{"formula": "orthorhombic GaIrRuY2", "sg": "Imm2", "case": "Ru-99 Moessbauer spectrometry", "xc": "r2SCAN meta-GGA", "Ru Mössbauer shift δ (w.r.t. Ru metal) [mm/s]": -0.05, "electric quadrupole interaction parameter eQV_zz for ruthenium [mm/s]": -1.13, "EFG tensor eigenvalue Vzz for Ru [×10²¹ V/m²]": -14.5, "electric field gradient asymmetry η at the ruthenium nucleus": 0.35}
{"formula": "cubic Zn2Ru3La5", "sg": "I213", "case": "Ru-99 Moessbauer spectrometry", "xc": "r2SCAN meta-GGA", "Ru Mössbauer shift δ (w.r.t. Ru metal) [mm/s]": 0.04, "electric quadrupole interaction parameter eQV_zz for ruthenium [mm/s]": -1.25, "EFG tensor eigenvalue Vzz for Ru [×10²¹ V/m²]": -16.2, "electric field gradient asymmetry η at the ruthenium nucleus": 0.60}
{"formula": "tetragonal Ga4RuSc5", "sg": "P4/mmm", "case": "Ru-99 Moessbauer spectrometry", "xc": "r2SCAN meta-GGA", "Ru Mössbauer shift δ (w.r.t. Ru metal) [mm/s]": -0.09, "electric quadrupole interaction parameter eQV_zz for ruthenium [mm/s]": 0.28, "EFG tensor eigenvalue Vzz for Ru [×10²¹ V/m²]": 3.64, "electric field gradient asymmetry η at the ruthenium nucleus": 0.00}
{"formula": "orthorhombic RuCoY", "sg": "Imma", "case": "Ru-99 Moessbauer spectrometry", "xc": "r2SCAN meta-GGA", "Ru Mössbauer shift δ (w.r.t. Ru metal) [mm/s]": 0.16, "electric quadrupole interaction parameter eQV_zz for ruthenium [mm/s]": -0.20, "EFG tensor eigenvalue Vzz for Ru [×10²¹ V/m²]": -2.65, "electric field gradient asymmetry η at the ruthenium nucleus": 0.13}
{"formula": "hexagonal RuSc6Sb2", "sg": "P-62m", "case": "Ru-99 Moessbauer spectrometry", "xc": "r2SCAN meta-GGA", "Ru Mössbauer shift δ (w.r.t. Ru metal) [mm/s]": 0.32, "electric quadrupole interaction parameter eQV_zz for ruthenium [mm/s]": 0.61, "EFG tensor eigenvalue Vzz for Ru [×10²¹ V/m²]": 7.83, "electric field gradient asymmetry η at the ruthenium nucleus": 0.07}
{"formula": "CsZnRuF6", "sg": "Imma", "case": "99Ru Mössbauer spectrum", "xc": "r2SCAN meta-GGA", "Ru Mössbauer shift δ (w.r.t. Ru metal) [mm/s]": -0.77, "electric quadrupole interaction parameter eQV_zz for ruthenium [mm/s]": -1.64, "EFG tensor eigenvalue Vzz for Ru [×10²¹ V/m²]": -21.2, "electric field gradient asymmetry η at the ruthenium nucleus": 0.18}
{"formula": "monoclinic RuNi4Mo", "sg": "C2/m", "case": "Ru-99 Moessbauer spectrometry", "xc": "r2SCAN meta-GGA", "Ru Mössbauer shift δ (w.r.t. Ru metal) [mm/s]": 0.03, "electric quadrupole interaction parameter eQV_zz for ruthenium [mm/s]": -0.15, "EFG tensor eigenvalue Vzz for Ru [×10²¹ V/m²]": -1.99, "electric field gradient asymmetry η at the ruthenium nucleus": 0.68}